We ran HSE06 on the FePS (001) surface (P2₁/c) (top layer P, then S, from the bulk band edges) and found that its surface ionization potential is 5.95 eV.